Calculated properties

* AlFeLi2O4 (#10): PET-OMat, quasi-harmonic to first order, at constant pressure (on a structure that the potential relaxed and DFT didn't) constant-pressure heat capacity at room temperature from a machine-learning potential 154.4 J/(mol K)
* Sr2Mn3O8 (C2/m): PET-OMat, quasi-harmonic to first order, at constant pressure (on a structure that the potential relaxed and DFT didn't) constant-pressure heat capacity at room temperature from a machine-learning potential 254 J/(mol K)
* CrBO3 (R-3c): PET-OMat, quasi-harmonic to first order, at constant pressure (on a structure that the potential relaxed and DFT didn't) constant-pressure heat capacity at room temperature from a machine-learning potential 78.0 J/(mol K)
* AlB4V (#71): a learned potential, quasi-harmonic to first order, at constant pressure, on a structure that the potential relaxed and DFT didn't constant-pressure heat capacity at room temperature from a machine-learning potential 91.8 J/(mol K)
* B2BaO6Zr (#148): PET-OMAD, quasi-harmonic to first order, at constant pressure (on a structure that the potential relaxed and DFT didn't) constant-pressure heat capacity at room temperature from a machine-learning potential 170 J/(mol K)
* In3Pd2Sn (#51): a learned potential, quasi-harmonic to first order, at constant pressure, on a structure that the potential relaxed and DFT didn't constant-pressure heat capacity at room temperature from a machine-learning potential 148.8 J/(mol K)
* Al2Hf3IrZr3 (#189): PET-MAD, quasi-harmonic to first order, at constant pressure, on a structure that the potential relaxed and DFT didn't constant-pressure heat capacity at room temperature from a machine-learning potential 214.2 J/(mol K)
* Ta5Sb4 (I4/m): PET-OMAD, quasi-harmonic to first order, at constant pressure (on a structure that the potential relaxed and DFT didn't) constant-pressure heat capacity at room temperature from a machine-learning potential 217.8 J/(mol K)
* Br12Li4MnZr2 (#162): a learned potential, quasi-harmonic to first order, at constant pressure, on a structure that the potential relaxed and DFT didn't constant-pressure heat capacity at room temperature from a machine-learning potential 484 J/(mol K)
* CoNbO4 (#12): PET-OMAD, quasi-harmonic to first order, at constant pressure (on a structure that the potential relaxed and DFT didn't) constant-pressure heat capacity at room temperature from a machine-learning potential 108.0 J/(mol K)
* Pd3Se2Tl2 (#166): PET-OMAD, quasi-harmonic to first order, at constant pressure (on a structure that the potential relaxed and DFT didn't) constant-pressure heat capacity at room temperature from a machine-learning potential 177.1 J/(mol K)
* Cd2Lu (#191): a learned potential, quasi-harmonic to first order, at constant pressure, on a structure that the potential relaxed and DFT didn't constant-pressure heat capacity at room temperature from a machine-learning potential 75.3 J/(mol K)
* CrLiNi2O4 (#139): a learned potential, quasi-harmonic to first order, at constant pressure, on a structure that the potential relaxed and DFT didn't constant-pressure heat capacity at room temperature from a machine-learning potential 155.2 J/(mol K)
* C15 Co2Lu: a learned potential, quasi-harmonic to first order, at constant pressure, on a structure that the potential relaxed and DFT didn't constant-pressure heat capacity at room temperature from a machine-learning potential 72.6 J/(mol K)
* Zr3Nb2Pb3As (P63/mcm): a learned potential, quasi-harmonic to first order, at constant pressure, on a structure that the potential relaxed and DFT didn't constant-pressure heat capacity at room temperature from a machine-learning potential 217.8 J/(mol K)
* Li4O5U (#87): PET-OMat, quasi-harmonic to first order, at constant pressure (on a structure that the potential relaxed and DFT didn't) constant-pressure heat capacity at room temperature from a machine-learning potential 209 J/(mol K)
* FeMoO7V (#146): PET-OMat, quasi-harmonic to first order, at constant pressure (on a structure that the potential relaxed and DFT didn't) constant-pressure heat capacity at room temperature from a machine-learning potential 189 J/(mol K)
* Os2TaTi (#225): PET-OMAD, quasi-harmonic to first order, at constant pressure (on a structure that the potential relaxed and DFT didn't) constant-pressure heat capacity at room temperature from a machine-learning potential 95.6 J/(mol K)
* B2GdRh3 (#191): a learned potential, quasi-harmonic to first order, at constant pressure, on a structure that the potential relaxed and DFT didn't constant-pressure heat capacity at room temperature from a machine-learning potential 132.0 J/(mol K)
* AlCSm2Th (#123): PET-OMat, quasi-harmonic to first order, at constant pressure, on a structure that the potential relaxed and DFT didn't constant-pressure heat capacity at room temperature from a machine-learning potential 117.5 J/(mol K)
* Ge2HoPd7 (#139): a learned potential, quasi-harmonic to first order, at constant pressure, on a structure that the potential relaxed and DFT didn't constant-pressure heat capacity at room temperature from a machine-learning potential 243 J/(mol K)
* CuKMn2O6 (#63): PET-OMat, quasi-harmonic to first order, at constant pressure (on a structure that the potential relaxed and DFT didn't) constant-pressure heat capacity at room temperature from a machine-learning potential 195 J/(mol K)
* Cu2Se (#96): a learned potential, quasi-harmonic to first order, at constant pressure, on a structure that the potential relaxed and DFT didn't constant-pressure heat capacity at room temperature from a machine-learning potential 75.3 J/(mol K); vs lab value: Cu2Se (α): heat capacity = 20.85 cal/(mol K) (single crystal, 273 to 383 K, constant value given for the temperature range)
* TbScNi2 (Fm-3m): a learned potential, quasi-harmonic to first order, at constant pressure, on a structure that the potential relaxed and DFT didn't constant-pressure heat capacity at room temperature from a machine-learning potential 98.0 J/(mol K)
* F6Li2U (#150): PET-OMat, quasi-harmonic to first order, at constant pressure (on a structure that the potential relaxed and DFT didn't) constant-pressure heat capacity at room temperature from a machine-learning potential 209.7 J/(mol K)
* MoZn9 (P-3m1): a learned potential, quasi-harmonic to first order, at constant pressure, on a structure that the potential relaxed and DFT didn't constant-pressure heat capacity at room temperature from a machine-learning potential 248 J/(mol K)
* Bi5Gd3Ti (#193): a learned potential, quasi-harmonic to first order, at constant pressure, on a structure that the potential relaxed and DFT didn't constant-pressure heat capacity at room temperature from a machine-learning potential 225.9 J/(mol K)
* scheelite-type CrHoO4: a learned potential, quasi-harmonic to first order, at constant pressure, on a structure that the potential relaxed and DFT didn't constant-pressure heat capacity at room temperature from a machine-learning potential 113.4 J/(mol K)
* BeCs4P2 (#166): PET-OMAD, quasi-harmonic to first order, at constant pressure (on a structure that the potential relaxed and DFT didn't) constant-pressure heat capacity at room temperature from a machine-learning potential 170.8 J/(mol K)
* Hg4Pd2PrTl3 (#119): a learned potential, quasi-harmonic to first order, at constant pressure, on a structure that the potential relaxed and DFT didn't constant-pressure heat capacity at room temperature from a machine-learning potential 256 J/(mol K)
* Th2PtGe2 (P63mc): PET-OMat, quasi-harmonic to first order, at constant pressure (on a structure that the potential relaxed and DFT didn't) constant-pressure heat capacity at room temperature from a machine-learning potential 122.5 J/(mol K)
* half-Heusler RuSbTa: PET-OMAD, quasi-harmonic to first order, at constant pressure (on a structure that the potential relaxed and DFT didn't) constant-pressure heat capacity at room temperature from a machine-learning potential 72.0 J/(mol K)